{"compound": "BaMg2In2", "space_group": "I4/mmm", "system": "lattice fixed to that of BaMg2Au2", "method": "GGA-PBEsol", "lowest optical phonon at the zone centre (negative if imaginary) [cm⁻¹]": 87.08}
{"compound": "Co2AlGa2", "space_group": "P-3m1", "method": "MACE-MPA-0 (machine-learned potential)", "lowest optical phonon at the zone centre (negative if imaginary) [cm⁻¹]": 130.1}
{"compound": "WCu2Ni", "space_group": "P4/mmm", "method": "GGA-PBEsol", "lowest optical phonon at the zone centre (negative if imaginary) [cm⁻¹]": 77.34}
{"compound": "CsSnFBr2", "space_group": "P21/m", "system": "at 3 GPa", "method": "MACE-MPA-0 (machine-learned potential)", "lowest optical phonon at the zone centre (negative if imaginary) [cm⁻¹]": 31.94}
{"compound": "TiMnRhSn", "space_group": "F-43m", "system": "lattice fixed to that of TiMnRhGe", "method": "r²SCAN", "lowest optical phonon at the zone centre (negative if imaginary) [cm⁻¹]": 261.3}